Simulation summary

Calculations on Ir2OsZr5 in Amm2 with r²SCAN yield a unit-cell volume (32 atoms) of 617.9 Å³.

With r2SCAN+rVV10, we obtain for Ge2InTe6Y in R3 a unit-cell volume (hexagonal axes) of 984.9 Å³, a number of formula units Z of 3 and a volume per atom of 32.83 Å³.

With r²SCAN, we obtain for Ge2PtTh2 in P-4m2 a unit-cell volume of 128.1 Å³, a number of formula units Z of 1 and a volume per atom of 25.61 Å³.

Calculations on orthorhombic In2O12W3 with HSE06 yield a unit-cell volume (Z = 4) of 1297 Å³.

With r2SCAN+U, we obtain for AlHg2LiNi4O8 in P2/m a unit-cell volume (16 atoms) of 168.3 Å³ and a volume per atom of 10.52 Å³.

With r2SCAN+rVV10, we obtain for Ba(ClO3)2·H2O in C2/c a unit-cell volume of 640.8 Å³ and a number of formula units Z of 4.

Calculations on CoMn8 in I4/mmm with MEAM (force field) (remark: not the ground state) yield a unit-cell volume of 220.5 Å³ and a number of formula units Z of 2.

Calculations on GaGeNb6 in Pm-3 with GGA-PBEsol yield a unit-cell volume (Z = 1) of 133.3 Å³.

Calculations on BeS3 in P-421m with WC (remark: doubtful: it relaxed to a cell whose proportions differ from the given one's by over 8%) yield a unit-cell volume (8 atoms) of 142.9 Å³ and a volume per atom of 17.86 Å³.

Calculations on AlV in Cmmm with r2SCAN-L yield a unit-cell volume (4 atoms) of 56.01 Å³.

Calculations on Ruddlesden-Popper Ba3S7Zr2 in P42/mnm with RPBE yield a unit-cell volume of 1341 Å³ and a number of formula units Z of 4.

With r²SCAN, we obtain for MnPtZn in P-62m a unit-cell volume (9 atoms) of 132.8 Å³.

Calculations on O6ScV3 in R3 with GGA-PBEsol yield a unit-cell volume (hexagonal axes) of 306.7 Å³ and a number of formula units Z of 3.

Calculations on Ge3La5 in P63/mcm with B3LYP yield a unit-cell volume (Z = 2) of 512.0 Å³.

Calculations on H6IrNaSr in P3m1 with PET-MAD-S 1.6 (machine-learned potential) yield a unit-cell volume of 102.7 Å³ and a number of atoms in the cell of 9.

Calculations on CuNiRu2 in Pmm2 with MACE-MPA-0 (machine-learned potential) yield a unit-cell volume (Z = 1) of 51.24 Å³.

With HISS, we obtain for CdF6Rh in R-3 a unit-cell volume (hexagonal axes) of 357.8 Å³ and a number of atoms in the cell of 24.

With r2SCAN+U+rVV10, we obtain for HfLa2NiO6 in P21/c a unit-cell volume (Z = 2) of 259.2 Å³.

Calculations on AsGaP2Se6 in P21 with rev-vdW-DF2 yield a unit-cell volume (20 atoms) of 493.8 Å³.

With r2SCAN+rVV10, we obtain for (C4H8N10)Cl2·2H2O in P-1 a unit-cell volume of 289.5 Å³ and a number of formula units Z of 1.

Calculations on AuLaO3 in Pnma with r²SCAN yield a unit-cell volume of 296.0 Å³ and a number of atoms in the cell of 20.

With r²SCAN, we obtain for Mn2S4Ti in C2/m a unit-cell volume of 251.7 Å³, a number of atoms in the cell of 14 and a volume per atom of 17.98 Å³.

Calculations on CaO2Zn in Cmcm with SevenNet-l3i5+D3(BJ) (machine-learned potential) yield a unit-cell volume of 199.5 Å³ and a number of formula units Z of 4.

Calculations on GeTa4C4Sn in I-4 with MACE-MPA-0 (machine-learned potential) (remark: doubtful: it relaxed to a cell whose proportions differ from the given one's by over 8%) yield a unit-cell volume of 324.6 Å³, a number of atoms in the cell of 20 and a volume per atom of 16.23 Å³.